Simulation summary

Task: estimate the r2SCAN result for Ti6SiTe2 (P-62m, #189).
Answer: E above hull 33 meV per atom, E_coh 4.75 eV per atom, DOS at EF 0.67 per eV per atom, γ_band 14.31 mJ/(mol K²), density ρ 5.92 g/cm³ and formation energy with SOC -0.599 eV per atom

Task: estimate the r2SCAN result for ZrPtAuIn (F-43m).
Answer: E above hull 75 meV per atom, E_coh 5.02 eV per atom, DOS at EF 0.44 per eV per atom, γ_band 4.12 mJ/(mol K²), density ρ 13.28 g/cm³ and formation energy with SOC -0.717 eV per atom

Task: estimate the r2SCAN result for HfZrFe4 (F-43m, #216).
Answer: E above hull 3 meV per atom, E_coh 5.34 eV per atom, DOS at EF 0.55 per eV per atom, γ_band 7.74 mJ/(mol K²), density ρ 9.29 g/cm³ and formation energy with SOC -0.228 eV per atom

Q: What does r2SCAN+U give for MgNi2SbO6 (R3, #146)?
A: The E above hull is 31 meV per atom, the DOS at EF is 0.21 per eV per atom, the γ_band is 5.0 mJ/(mol K²), the density ρ is 5.79 g/cm³ and the formation energy with SOC is -1.698 eV per atom.

Q: What does r2SCAN give for La5Bi2O12 (C2/m, #12)?
A: The E above hull is 83 meV per atom, the E_coh is 5.86 eV per atom, the DOS at EF is 0.12 per eV per atom, the γ_band is 5.5 mJ/(mol K²), the density ρ is 6.84 g/cm³ and the formation energy with SOC is -2.745 eV per atom.

Q: What does r2SCAN give for HfNi4B4 (P4_2/nmc, #137)?
A: The E above hull is 123 meV per atom, the E_coh is 5.95 eV per atom, the DOS at EF is 0.44 per eV per atom, the γ_band is 9.36 mJ/(mol K²), the density ρ is 9.05 g/cm³ and the formation energy with SOC is -0.424 eV per atom.

Q: What does r2SCAN give for Y2RhCu3 (Fmmm, #69)?
A: The E above hull is 68 meV per atom, the E_coh is 4.60 eV per atom, the DOS at EF is 0.58 per eV per atom, the γ_band is 8.22 mJ/(mol K²) and the density ρ is 7.07 g/cm³.

Task: estimate the r2SCAN result for VAu3Al (P-1, #2).
Answer: E above hull 16 meV per atom, E_coh 3.97 eV per atom, DOS at EF 0.38 per eV per atom, γ_band 4.50 mJ/(mol K²), density ρ 13.65 g/cm³ and formation energy with SOC -0.285 eV per atom

Task: estimate the r2SCAN result for Y2Fe3Ge5 (Ibam, #72).
Answer: E above hull 63 meV per atom, E_coh 4.56 eV per atom, DOS at EF 0.40 per eV per atom, γ_band 9.4 mJ/(mol K²) and density ρ 7.08 g/cm³

Task: estimate the r2SCAN result for YPdAl11 (C2/m, #12).
Answer: E above hull 80 meV per atom, E_coh 3.91 eV per atom, DOS at EF 0.43 per eV per atom, γ_band 13.1 mJ/(mol K²) and density ρ 3.71 g/cm³

Q: What does r2SCAN give for Ti4Ni2N (Fd-3m)?
A: The E above hull is 0.0 meV per atom, the E_coh is 5.58 eV per atom, the DOS at EF is 0.79 per eV per atom, the γ_band is 13.02 mJ/(mol K²) and the density ρ is 6.02 g/cm³.

Task: estimate the r2SCAN+rVV10 result for half-Heusler LaPtBi (F-43m).
Answer: E above hull 0.0 meV per atom, E_coh 5.45 eV per atom, DOS at EF 0.005 per eV per atom, γ_band 0.033 mJ/(mol K²), density ρ 10.96 g/cm³ and formation energy with SOC -1.095 eV per atom

Task: estimate the r2SCAN result for Ni7Pt4 (P-1, #2).
Answer: E above hull 31 meV per atom, E_coh 5.10 eV per atom, DOS at EF 0.93 per eV per atom, γ_band 24.0 mJ/(mol K²), density ρ 14.3 g/cm³ and formation energy with SOC -0.075 eV per atom

Task: estimate the r2SCAN result for Zn2Ga (Fd-3m, #227).
Answer: E above hull 139 meV per atom, E_coh 1.79 eV per atom, DOS at EF 0.28 per eV per atom, γ_band 1.98 mJ/(mol K²) and density ρ 6.93 g/cm³

Q: What does r2SCAN give for La5Co2Zn (I4/mcm)?
A: The E above hull is 77 meV per atom, the E_coh is 3.88 eV per atom, the DOS at EF is 0.83 per eV per atom, the γ_band is 15.76 mJ/(mol K²) and the density ρ is 6.75 g/cm³.

Task: estimate the r2SCAN result for Ca2MnIr4Si3 (P-4m2).
Answer: E above hull 0.0 meV per atom, E_coh 5.89 eV per atom, DOS at EF 0.31 per eV per atom, γ_band 7.4 mJ/(mol K²), density ρ 9.69 g/cm³ and formation energy with SOC -0.878 eV per atom